First-principles data

- Sr3Ir2Ga3 (Cmcm): DFT-r2SCAN states at Fermi level with spin-orbit coupling 0.63 per eV per atom
- Sc3CuSiSe7 (P63): N12 hole mass (harmonic mean over directions) 0.541 m_e
- a-SiO2/largely crystalline HfO2 with a dipole layer of mixed oxide, 75% B plus 25% Nb: DFT-r2SCAN (remark: a learned potential made the glass) threshold shift -0.099 V, added thickness 2.478 Å, energy per cation from its crystalline oxide 0.117 eV
- CuNiV4O12 (C2): r2SCAN+U mean Bader charge (Cu) 1.35 e, mean Bader charge (Ni) 1.45 e, mean Bader charge (V) 2.31 e, mean Bader charge (O) -1.00 e